First-principles data

1. Hf₃Mn₂Rh [P4/mmm]: r2SCAN permittivity at 633 nm (ε1) 5.3, permittivity at 633 nm (ε2) 21